DFT results

LaZr3N4 (Pm-3m) by PBEsol -> unit cell volume (8 atoms) 106.4 Å³, volume per atom 13.30 Å³
BiScNa$_2$Se$_2$S$_2$ (P2/m, No. 10) by PET-MAD-S 1.6 (machine-learned potential) -> unit cell volume (Z = 1) 189.2 Å³
AuMg$_2$N (R-3m, No. 166) by WC -> cell volume V (hexagonal axes, 12 atoms) 174.9 Å³
Nb$_3$Al$_3$As$_8$ (P-6, No. 174) by PET-OMat-S (machine-learned potential) -> unit cell volume (14 atoms) 352.6 Å³, volume per atom 25.18 Å³